formula	symmetry	system	functional	remark	result
amorphous Zn29Sn28Zr22Al21 oxide	-	-	r2SCAN+rVV10	a learned potential made the glass	phonon entropy at 300 K 2.30 k_B per atom; zero point energy EZP 70.3 meV/atom
L10 VPt	-	-1% (001) biaxial strain	PBEsol+DMFT	-	Sommerfeld constant 4.338 mJ/(mol K²)
A15 V3Au	-	uniaxially strained by +2% along [110], zero transverse strain	PBEsol+DMFT	-	Sommerfeld constant 39.576 mJ/(mol K²)
Ru2C	Pnnm	on the lattice of Co2C	PBEsol+DMFT	-	Sommerfeld constant 6.678 mJ/(mol K²)